DFT results

Within r2SCAN, Ca4PdIn (C2/c, monoclinic) is found to have a volume of the unit cell (24 atoms) of 731.8 Å³.
LaEuP2O8 (I-4m2, tetragonal) was studied in PBEsol, where its volume of the unit cell (Z = 2) equals 315.0 Å³ and its volume per atom equals 13.12 Å³.
Within rev-vdW-DF2, BaIr2P2 (I4/mmm) is found to have a volume of the unit cell of 198.2 Å³ and a number of atoms in the cell of 10.
Within Stillinger-Weber (force field), Zn5SSe3Te (R3m, rhombohedral) is found to have a volume of the unit cell (hexagonal axes) of 705.1 Å³, a number of formula units Z of 3 and a volume per atom of 23.50 Å³.
Ni3Sn4 (C2/m, monoclinic) was studied in r2SCAN, where its volume of the unit cell equals 248.5 Å³ and its number of atoms in the cell equals 14.
PTaO4 (Cmmm, orthorhombic) was studied in MACE-MPA-0 (machine-learned potential), where its volume of the unit cell equals 123.5 Å³ and its number of atoms in the cell equals 12.
Within r2SCAN, RbCrS2O8 (P-3) is found to have a volume of the unit cell (12 atoms) of 165.9 Å³.
HfWS4 (C2/m, monoclinic) was studied in rev-vdW-DF2, where its volume of the unit cell equals 233.5 Å³ and its number of atoms in the cell equals 12.
B5P3AsSb (R3m) was studied in PET-OMAD-S (machine-learned potential), where its volume of the unit cell (hexagonal axes, 30 atoms) equals 394.5 Å³.
Within HSE06, ZrC (P6/mmm, hexagonal) is found to have a volume of the unit cell of 80.45 Å³, a number of atoms in the cell of 6 and a volume per atom of 13.41 Å³.
Within MACE-MPA-0 (machine-learned potential), MnCoNi2B2 (Fmm2, orthorhombic) is found to have a volume of the unit cell of 211.9 Å³, a number of formula units Z of 4 and a volume per atom of 8.831 Å³.
EuCu11SiO4(PO4)3 (Cm, monoclinic) was studied in r2SCAN, where its volume of the unit cell equals 786.6 Å³ and its number of atoms in the cell equals 64.
Within r2SCAN, SrInSn4 (Immm) is found to have a volume of the unit cell of 353.9 Å³ and a number of formula units Z of 2.
Within r2SCAN, CuGe2SiP4 (I-42m) is found to have a volume of the unit cell (16 atoms) of 305.9 Å³ and a volume per atom of 19.12 Å³.
Within r2SCAN+rVV10, K4NpPu3S8 (R-3m) is found to have a volume of the unit cell (hexagonal axes) of 1289 Å³ and a number of formula units Z of 3.
Within PET-OMAD-S (machine-learned potential), CoCu2Al (P4/mmm, tetragonal) is found to have a volume of the unit cell (4 atoms) of 45.53 Å³.
Within rVV10, GeCdS2 (P4/mmm, tetragonal) is found to have a volume of the unit cell (4 atoms) of 83.85 Å³.
Within LDA, CaGeSe2 (Fd-3m) is found to have a volume of the unit cell (Z = 16) of 1472 Å³.
Within PBE, Tl4V2O7 (P-3m1, trigonal) is found to have a volume of the unit cell of 253.0 Å³ and a number of formula units Z of 1.
Within PBE, sphalerite (ZnS) is found to have a volume of the unit cell of 161.4 Å³ and a number of atoms in the cell of 8.
Ba3SrGe2S8 (Pm, monoclinic) was studied in PET-OMat-S (machine-learned potential), where its volume of the unit cell equals 395.4 Å³ and its number of atoms in the cell equals 14.
InAsO4 (P3121) was studied in PBEsol, where its volume of the unit cell equals 269.0 Å³, its number of formula units Z equals 3 and its volume per atom equals 14.94 Å³.
Within PBEsol, GaAlNAs (P3m1, trigonal) is found to have a volume of the unit cell of 64.20 Å³ and a number of atoms in the cell of 4.
Within r2SCAN, BaSc2F8 (C2, monoclinic) is found to have a volume of the unit cell of 327.4 Å³, a number of atoms in the cell of 22 and a volume per atom of 14.88 Å³.
HfTe3Se (Ama2, orthorhombic) was studied in r2SCAN, where its volume of the unit cell equals 610.8 Å³, its number of formula units Z equals 4 and its volume per atom equals 30.54 Å³.
Hf3Si4N7 (Immm, orthorhombic) was studied in PBE, where its volume of the unit cell equals 278.0 Å³ and its number of atoms in the cell equals 28.
AsCl5 (P63/mmc, hexagonal) was studied in HSE06+D3, where its volume of the unit cell equals 363.9 Å³ and its number of formula units Z equals 2.
Y12MgCo6 (Im-3) was studied in r2SCAN, where its volume of the unit cell (Z = 2) equals 942.4 Å³.
Within SCAN, cubic CsGeBr3 is found to have a volume of the unit cell (5 atoms) of 167.9 Å³.
FeCo2 (R3m) was studied in SevenNet-l3i5 (machine-learned potential), where its volume of the unit cell (hexagonal axes, Z = 6) equals 213.2 Å³.
Within PBEsol, Mg2Hf4CN (P-3m1) is found to have a volume of the unit cell of 139.3 Å³, a number of atoms in the cell of 8 and a volume per atom of 17.42 Å³.
LiNbIrIn (F-43m, cubic) was studied in LDA, where its volume of the unit cell equals 243.4 Å³ and its number of formula units Z equals 4.